First-principles data

* lanthanum lutetium sulfide (LaLu$_{3}$S$_{6}$) (P2$_{1}$/m): DFT (r2SCAN) bulk over shear modulus 1.99, longitudinal sound speed 4.60 km/s, transverse sound speed 2.53 km/s, mean sound speed 2.82 km/s, Debye temperature 295 K, minimum lattice thermal conductivity 0.67 W/(m K)
* Al$_{4}$As$_{4}$SeZn (R3m): DFT (r2SCAN) bulk over shear modulus 1.76, longitudinal sound speed 5.67 km/s, transverse sound speed 3.22 km/s, mean sound speed 3.58 km/s, Debye temperature 376 K, minimum lattice thermal conductivity 0.84 W/(m K)
* C16H12CdN10O6 (P-1): r2SCAN+rVV10 bulk over shear modulus 2.53, longitudinal sound speed 3.65 km/s, transverse sound speed 1.85 km/s, mean sound speed 2.08 km/s, Debye temperature 282 K, minimum lattice thermal conductivity 0.85 W/(m K)
* intermetallic BaCu$_{2}$ (I4$_{1}$/amd): DFT (r2SCAN) (remark: metallic, and in good metals electrons carry most of the heat) bulk over shear modulus 2.22, longitudinal sound speed 3.39 km/s, transverse sound speed 1.80 km/s, mean sound speed 2.01 km/s, Debye temperature 206 K, minimum lattice thermal conductivity 0.46 W/(m K)
* K6CaI8 (Fm-3m): r2SCAN+rVV10 bulk over shear modulus 1.84, longitudinal sound speed 2.55 km/s, transverse sound speed 1.43 km/s, mean sound speed 1.59 km/s, Debye temperature 134 K, minimum lattice thermal conductivity 0.24 W/(m K)
* AsCdGePSn (P1): DFT (r2SCAN) bulk over shear modulus 1.89, longitudinal sound speed 4.20 km/s, transverse sound speed 2.34 km/s, mean sound speed 2.60 km/s, Debye temperature 268 K, minimum lattice thermal conductivity 0.59 W/(m K)
* CoO$_{7}$P$_{2}$ (P-1): r2SCAN+U bulk over shear modulus 1.11, longitudinal sound speed 4.59 km/s, transverse sound speed 2.93 km/s, mean sound speed 3.22 km/s, Debye temperature 406 K, minimum lattice thermal conductivity 1.0 W/(m K)
* BaCu3P3 (Pm-3n): DFT (r2SCAN) (remark: metallic, and in good metals electrons carry most of the heat) bulk over shear modulus 3.94, longitudinal sound speed 4.69 km/s, transverse sound speed 2.04 km/s, mean sound speed 2.31 km/s, Debye temperature 258 K, minimum lattice thermal conductivity 0.69 W/(m K)
* intermetallic Ru$_{2}$Rh$_{3}$Pt$_{2}$ (C2/m): DFT (r2SCAN) (remark: metallic, and in good metals electrons carry most of the heat) bulk over shear modulus 1.79, longitudinal sound speed 5.83 km/s, transverse sound speed 3.30 km/s, mean sound speed 3.67 km/s, Debye temperature 452 K, minimum lattice thermal conductivity 1.2 W/(m K)
* intermetallic Mg$_{4}$Co (Ibam): DFT (r2SCAN) (remark: metallic, and in good metals electrons carry most of the heat) bulk over shear modulus 2.23, longitudinal sound speed 5.33 km/s, transverse sound speed 2.82 km/s, mean sound speed 3.15 km/s, Debye temperature 349 K, minimum lattice thermal conductivity 0.84 W/(m K)
* Ti4RuS8 (C2/m): DFT (r2SCAN) (remark: metallic, and in good metals electrons carry most of the heat) bulk over shear modulus 1.46, longitudinal sound speed 6.39 km/s, transverse sound speed 3.82 km/s, mean sound speed 4.23 km/s, Debye temperature 485 K, minimum lattice thermal conductivity 1.2 W/(m K)
* tantalum chromium boride (TaCr$_{2}$B$_{4}$) (Immm): DFT (r2SCAN) (remark: metallic, and in good metals electrons carry most of the heat) bulk over shear modulus 1.12, longitudinal sound speed 7.80 km/s, transverse sound speed 4.98 km/s, mean sound speed 5.47 km/s, Debye temperature 785 K, minimum lattice thermal conductivity 2.3 W/(m K)
* copper chromium tungsten oxide (CuCrW$_{2}$O$_{8}$) (C2/c): r2SCAN+U bulk over shear modulus 2.44, longitudinal sound speed 5.79 km/s, transverse sound speed 2.98 km/s, mean sound speed 3.34 km/s, Debye temperature 450 K, minimum lattice thermal conductivity 1.3 W/(m K)
* barium palladium oxide (BaPdO$_{3}$) (P6$_{3}$cm): DFT (r2SCAN) bulk over shear modulus 2.01, longitudinal sound speed 4.45 km/s, transverse sound speed 2.43 km/s, mean sound speed 2.72 km/s, Debye temperature 327 K, minimum lattice thermal conductivity 0.85 W/(m K)
* intermetallic Ca$_{3}$Y$_{3}$Sn$_{4}$ (Amm2): DFT (r2SCAN) (remark: metallic, and in good metals electrons carry most of the heat) bulk over shear modulus 1.46, longitudinal sound speed 4.54 km/s, transverse sound speed 2.72 km/s, mean sound speed 3.00 km/s, Debye temperature 289 K, minimum lattice thermal conductivity 0.58 W/(m K)
* potassium lanthanum niobium oxide (K$_{2}$LaNb$_{5}$O$_{15}$) (P4/mbm): DFT (r2SCAN) bulk over shear modulus 1.85, longitudinal sound speed 7.68 km/s, transverse sound speed 4.31 km/s, mean sound speed 4.79 km/s, Debye temperature 598 K, minimum lattice thermal conductivity 1.6 W/(m K)